We ran DFT-r2SCAN on Cr5Rh6Cu in Immm and found that its magnetization M is 0.0 Bohr magnetons per atom.
When WCrAl in P3m1 is calculated with DFT-r2SCAN, the CIE 1976 lightness is 81, the redness (a*) is -2, the b* is 1 and the CIELAB chroma C* is 2.
When In2Se in P-3m1 is calculated with r2SCAN+rVV10, the modulus of elasticity in shear is 18 GPa and the modulus of elasticity is 47 GPa.
When Y2Pt2Al in Immm is calculated with DFT-r2SCAN, the volume-normalised absorption cross-section of a small spherical particle in water over 400–700 nm is 27 μm²/μm³ and the volume-normalised absorption cross-section of a small spherical particle in water over 700–1350 nm is 5.4 μm²/μm³.
When Ti6AlBi2 in P-62m is calculated with DFT-r2SCAN, the N_3d(EF) of Ti in states/(eV·Ti atom) is 0.35, the N_3p(EF) of Al in states/(eV·Al atom) is 0.018, the N_6s(EF) of Bi in states/(eV·Bi atom) is 0.001 and the N_6p(EF) of Bi in states/(eV·Bi atom) is 0.014.
When MgCoSb in P4/nmm is calculated with DFT-r2SCAN, the C11 is 159 GPa, the C12 is 35.2 GPa, the C13 is 41.6 GPa, the C33 is 160 GPa, the C44 is 31.6 GPa and the C66 is 46.0 GPa.
We ran DFT-PBEsol on Li6Au in Cmcm and found that its modulus of elasticity in shear is 9 GPa and its modulus of elasticity is 25 GPa.
When BaMnN3 in Cmcm is calculated with DFT-r2SCAN, the electric field gradient Vzz at Ba is 2.56 ×10²¹ V/m², the Ba-site field-gradient asymmetry parameter is 0.72, the Ba quadrupolar coupling constant CQ (absolute value) is 14.6 MHz, the maximum barium nuclear quadrupole resonance (NQR) frequency is 7.92 MHz, the electric field gradient Vzz at Mn is 3.35 ×10²¹ V/m² and the Mn-site field-gradient asymmetry parameter is 0.00.
When Hg-site Li in cinnabar-type mercury(II) selenide in P3221 is calculated with r2SCAN+rVV10 with HSE06 band edges (remark: further charges may be stable), the transition level ε(1+/1-) measured from the VBM is 0.30 eV and the transition level ε(1+/1-) measured down from the CBM is 1.12 eV.
We ran r2SCAN+rVV10 on C22H12S in P21 and found that its electric field gradient Vzz at S is -19.4 ×10²¹ V/m², its S-site field-gradient asymmetry parameter is 0.90, its S quadrupolar coupling constant CQ (absolute value) is 32.5 MHz and its maximum sulfur nuclear quadrupole resonance (NQR) frequency is 18.3 MHz.
When Nb vacancy in Sr4AlNbO8 in P21/c is calculated with r2SCAN with HSE06 band edges (remark: further charges may be stable), the transition level ε(0/1-) measured from the VBM is 1.25 eV, the transition level ε(0/1-) measured down from the CBM is 3.35 eV, the transition level ε(1-/5-) measured from the VBM is 2.32 eV and the transition level ε(1-/5-) measured down from the CBM is 2.29 eV.
When LaPt2In in P63/mmc is calculated with DFT-r2SCAN, the bulk modulus is 106 GPa.
We ran DFT-r2SCAN on Pt2Au7 in P-62m and found that its ρλ product along the least favorable axis is 12.7 ×10⁻¹⁶ Ω m².
We ran DFT-PBEsol on lithium aluminum ditelluride in I-42d and found that its lowest optical phonon frequency at Γ (imaginary shown as negative) is 46.26 cm-1, its one-third of the trace of the high-frequency dielectric tensor is 6.287, its long-wavelength index of refraction (isotropic average) is 2.507 and its linear birefringence (e-ray index minus o-ray index) is 0.067.
When Cu-site vanadium in Cu2AlBSe4 in I-4 (site 2a at 0 0 0) is calculated with r2SCAN with HSE06 band edges, the zero-phonon line for hole capture in charge state 0 is 1.64 eV, the reorganization energy for hole capture by the q = 0 defect is 0.18 eV, the mean phonon energy of the q → q + 1 hole-capture transition with q = 0 is 30 meV, the lower bound on the Huang–Rhys factor S for hole capture in charge state 0 is 6.2, the ΔEb (classical, nonradiative hole capture, q = 0) is 2.91 eV and the emission peak energy for radiative hole capture in charge state 0 is 1.46 eV.
We ran DFT-r2SCAN on CdAlGe3Si3AsSe in R3m and found that its mean atomic volume is 23 Å³ per atom.
We ran vdW-DF2 on NaBa2Cu3S5 in C2/m and found that its calculated E_gap is 0.4 eV.
When Hg2Zn4S5Se in R3m (-1% biaxial strain in the (0001) plane) is calculated with DFT-HSE06 (remark: without LO-TO splitting), the maximum zone-center phonon frequency (no LO-TO splitting) is 338 cm-1.
When a K-on-Er antisite in KErO2 in R-3m is calculated with r2SCAN with HSE06 band edges (remark: further charges may be stable), the number of unpaired electrons outside 4f shells in charge state -1 is 1 and the number of unpaired electrons outside 4f shells in charge state -2 is 0.00.
We ran r2SCAN+U on Na2CeCoF8 in P2/m and found that its number of electrons in occupied 2p states per F atom is 5.6 and its occupied F 2p band centre relative to the VBM is -3.34 eV.
We ran SevenNet-l3i5 (machine-learned potential) on Ti2TaRh3 in P4/mmm and found that its C44 is 15.02 GPa, its isotropic Poisson ratio (VRH) is 0.423, its longitudinal wave speed cL in a polycrystal is 4.245 km s⁻¹, its vt (polycrystal) is 1.551 km s⁻¹ and its elastic-constant Debye temperature TD is 210.1 K.
We ran DFT-r2SCAN on a neutral vacancy on the C sublattice in TiTa3C4 in Pm-3m (site 3d at 0.5 0 0, C-rich) and found that its formation energy before relaxation is 1.29 eV and its variation of the total magnetic moment is 0.0 Bohr magnetons.
We ran r2SCAN+rVV10 on Tl3Nd2DyS6 in C2/m and found that its nearest-neighbour bond length d(Dy–S) is 2.75 Å, its nearest-neighbour bond length d(Nd–S) is 2.84 Å and its nearest-neighbour bond length d(Tl–S) is 3.20 Å.
When Mg5Ag4Bi in P4/mmm is calculated with DFT-r2SCAN, the modulus of elasticity in shear is 17.0 GPa, the modulus of elasticity is 46.8 GPa, the Poisson's ratio ν is 0.38, the calculated density is 6.40 g/cc, the bulk modulus B is 62.3 GPa and the A^U is 1.2.
When CsIn5S8 in C2/m is calculated with DFT-HSE06, the calculated minimum direct band gap is 2.46 eV.
When SOCl2 in P21/c (at 4 GPa) is calculated with HSE06+D3 (remark: doubtful), the effective mass of electrons is 1.54 m_0.
When YNiIrGe2 in P4/nmm is calculated with DFT-r2SCAN, the number of electrons in occupied 4d states per Y atom is 2.1, the barycentre of the filled part of the Y 4d band referenced to the Fermi energy is -2.99 eV, the number of electrons in occupied 3d states per Ni atom is 8.9, the barycentre of the filled part of the Ni 3d band referenced to the Fermi energy is -2.39 eV, the number of electrons in occupied 5d states per Ir atom is 8.1 and the barycentre of the filled part of the Ir 5d band referenced to the Fermi energy is -3.19 eV.
When the cubic CsCl(100)/orthorhombic CrSBr(001) interface is calculated with r2SCAN+rVV10, the ideal work of separation is 0.126 J/m², the closest atomic contact across the interface is 3.66 Å and the potential step due to the interface dipole is -1.34 eV.
When ScZn2Ga in Cmcm is calculated with DFT-r2SCAN, the calculated density is 6.19 g/cc, the energy above the convex hull of competing phases is 36 meV/atom, the E_coh is 2.89 eV atom⁻¹ and the Fermi-level density of states is 0.31 per eV per atom.
We ran DFT-r2SCAN on Fe4Co5 in I4/mmm and found that its CIE 1976 lightness is 76, its redness (a*) is 3, its b* is 1 and its CIELAB chroma C* is 3.
When interstitial H in n = 2 Ruddlesden–Popper Sr3Ti2O7 is calculated with DFT-HSE06 (remark: further charges may be stable), the transition level ε(1+/1-) measured from the VBM is 3.36 eV and the transition level ε(1+/1-) measured down from the CBM is 0.09 eV.
We ran r2SCAN+U on FeInTeO6 in P42nm and found that its magnitude of the Fe spin magnetic moment with spin-orbit coupling is 4.05 Bohr magnetons.